First-principles data

* CsK2RhO2 (#139): DFT-r2SCAN maximum spin magnetic moment on a single atom 1.394 μB